DFT results

monoclinic Y$_4$GeAsSe$_2$ (P2/m) by r2SCAN => formation energy -1.83 eV per atom